anatase TiO2, N-N pair (N_O–N_O) | HSE (remark: N_O–N_O(+6) may not be converged; a level of N_O–N_O may be missing) | metastable ε(7+/6+) − E_v: 0.37 eV | metastable E_c − ε(7+/6+): 3.27 eV | metastable ε(6+/5+) − E_v: 2.16 eV | metastable E_c − ε(6+/5+): 1.49 eV
zinc-blende GaP (space group F-43m), P vacancy | HSE (remark: v_P can rearrange into a lower defect) | metastable acceptor ionization energy (0/-): 1.00 eV | metastable E_c − ε(0/-): 1.24 eV | metastable ε(-/2-) − E_v: 2.12 eV | metastable E_c − ε(-/2-): 0.12 eV
InGaZnO4 (space group P2/m), oxygen divacancy (Vac_O–Vac_O), alloy with ordered site occupancy | r²SCAN | metastable ε(3+/2+) − E_v: 0.54 eV | metastable ε(+/0) − E_v: 1.54 eV
ordered Hf0.5Zr0.5O2 (space group Pc), F-Si pair (F_O–Si_Hf), alloy with ordered site occupancy | r²SCAN | metastable ε(+/0) − E_v: 4.33 eV | metastable acceptor ionization energy (0/-): 4.10 eV